Pd3Cd in I4/mmm, no. 139, ISPIN = 1 by DFT-r2SCAN → D_calc 11.29 g cm⁻³, atomization energy per atom 3.64 eV per atom, N(EF) 0.542 per eV per atom
Li8La2Mg9 in R-3m by DFT-r2SCAN → D_calc 2.03 g cm⁻³, energy relative to competing phases 45 meV/atom, atomization energy per atom 1.92 eV per atom, N(EF) 0.52 per eV per atom
ZrCo4P2 in P42/mnm, no. 136 by DFT-PBEsol → D_calc 7.96 g cm⁻³, N(EF) 1.11 per eV per atom
Lu2Pt2In in P4/mbm, no. 127 by DFT-r2SCAN → D_calc 13.64 g cm⁻³, energy relative to competing phases 26 meV/atom, atomization energy per atom 5.66 eV per atom, N(EF) 0.52 per eV per atom
CH4O2Se in P-1, no. 2 by r2SCAN+D4 → D_calc 2.53 g cm⁻³, energy relative to competing phases 333 meV/atom
Pa3Ir in Pnma, no. 62 by DFT-r2SCAN → D_calc 15.59 g cm⁻³, atomization energy per atom 6.94 eV per atom, N(EF) 1.674 per eV per atom
ScMnRh2 in Fm-3m, no. 225 by DFT-r2SCAN → D_calc 8.34 g cm⁻³, atomization energy per atom 5.32 eV per atom, N(EF) 0.558 per eV per atom
Na11O4N in I4/m, no. 87 by DFT-r2SCAN → D_calc 2.47 g cm⁻³, energy relative to competing phases 121 meV/atom, atomization energy per atom 2.66 eV per atom
K3Au2 in P-3m1, no. 164 by DFT-PBE → D_calc 4.34 g cm⁻³, energy relative to competing phases 2 meV/atom, atomization energy per atom 1.98 eV per atom, N(EF) 0.63 per eV per atom
α-cristobalite GeO2 by DFT-r2SCAN → D_calc 3.94 g cm⁻³, energy relative to competing phases 72 meV/atom, atomization energy per atom 4.93 eV per atom [observed: GeO2 (phase not stated): density = 4.28 g/cm³, cohesive energy = 340.9 kcal/mol]
YBi2O4Cl in P4/mmm by r2SCAN+rVV10 → D_calc 7.66 g cm⁻³, energy relative to competing phases -88 meV/atom, atomization energy per atom 5.07 eV per atom
Au7P10I in P-31m, no. 162 by DFT-r2SCAN → D_calc 8.03 g cm⁻³, energy relative to competing phases -33 meV/atom, atomization energy per atom 3.47 eV per atom
LaYHf2Be5 in P-3m1, no. 164 by DFT-r2SCAN → D_calc 6.52 g cm⁻³, atomization energy per atom 4.56 eV per atom, N(EF) 0.398 per eV per atom
K5V3F20 in P-1, no. 2 by r2SCAN+rVV10 → D_calc 3.00 g cm⁻³, energy relative to competing phases 27 meV/atom, atomization energy per atom 4.40 eV per atom
NSF in P1, no. 1 by r2SCAN+D4 → D_calc 2.03 g cm⁻³ [observed: NSF (tetragonal, P-421c): density = 2.326 g/cm³ (293 K)]
Li4Cr2TcO7 in Cm, no. 8 by r2SCAN+rVV10 → D_calc 4.68 g cm⁻³, energy relative to competing phases 21 meV/atom, atomization energy per atom 5.16 eV per atom